DFT results

## Hg4S2TeSe (space group P-4m2)
DFT (PBEsol) results
unit cell volume (16 atoms): 456.6 Å³
volume per atom: 28.54 Å³

## rhombohedral TiTeH2 (space group #166)
rVV10 results
cell volume V (hexagonal axes): 319.8 Å³
number of atoms in the cell: 24

## monoclinic In5GaAs6 (space group #6)
PET-OMat-S (machine-learned potential) results
cell volume: 343.8 Å³
number of formula units Z: 1
volume per atom: 28.65 Å³

## hexagonal AlP (space group #187)
PET-OMat-S (machine-learned potential) results
unit-cell volume: 33.62 Å³
number of formula units Z: 1
volume per atom: 16.81 Å³